Simulation summary

[DFT-r2SCAN] Nb₆MoRh [Pm3̄]: unit-cell volume = 138.9 Å³, number of formula units Z = 1, volume per atom = 17.36 Å³
[PET-MAD-S 1.6 (machine-learned potential)] PdCuAl₂ [P3̄m1]: unit-cell volume = 63.51 Å³, number of formula units Z = 1
[PET-MAD-S 1.6 (machine-learned potential)] cubic Laves phase TiCo₂: unit-cell volume (Z = 8) = 283.9 Å³
[PET-OMAD-S (machine-learned potential)] Ge₂As₂STe₄ [Cm]: unit-cell volume = 468.1 Å³, number of atoms in the cell = 18
[DFT-r2SCAN] K2AuCuSe2 [C2/m]: unit-cell volume = 374.7 Å³, number of atoms in the cell = 12
[DFT-PBEsol] PtMn [P4/mmm]: unit-cell volume (2 atoms) = 27.79 Å³
[PET-OMat-S (machine-learned potential)] bismuth [P4/nmm]: unit-cell volume (2 atoms) = 70.27 Å³
[PET-MAD-S 1.6+D3(BJ) (machine-learned potential)] Rb₂LiRhF₆ [Fm3̄m]: unit-cell volume = 548.2 Å³, number of atoms in the cell = 40
[r²SCAN+U] FeNpO₄ [P2₁/c]: unit-cell volume = 154.9 Å³, number of formula units Z = 2, volume per atom = 12.91 Å³
[DFT-HSE06] RuPd₄NiSi₃ [Amm2]: unit-cell volume = 240.5 Å³, number of formula units Z = 2
[DFT-r2SCAN] CoNi₅Si₃ [Pnma]: unit-cell volume (36 atoms) = 382.3 Å³
[DFT-r2SCAN] WFe₃Si₂ [P4/mmm]: unit-cell volume (6 atoms) = 66.44 Å³
[DFT-r2SCAN] Pb₂HgSSe₂ [Imm2]: unit-cell volume = 318.8 Å³, number of formula units Z = 2
[PBE0] calcium metaniobate [P3̄]: unit-cell volume = 120.0 Å³, number of atoms in the cell = 9, volume per atom = 13.33 Å³
[DFT-PBE] TiZrO₄ [P4̄m2]: unit-cell volume = 65.05 Å³, number of formula units Z = 1
[DFT-r2SCAN] Sr₄Ru₂WO₁₂ [R3̄]: unit-cell volume (hexagonal axes) = 728.5 Å³, number of atoms in the cell = 57